Ga2Te5 (Cmc21) was studied in AMSET without the carriers' screening of phonons (r2SCAN's bands fitted to HSE06's, with spin-orbit coupling), where its p-type Seebeck coefficient S (10¹⁹ cm⁻³, 600 K, AMSET) equals 452 μV/K, its hole POP scattering rate at 600 K (undoped crystal) equals 171.4 per ps, its ratio of POP to total scattering rate for holes in the pristine crystal at T = 600 K equals 85 % and its electrical conductivity σ computed with AMSET for 10¹⁹ cm⁻³ hole doping at 600 K equals 17 S/cm.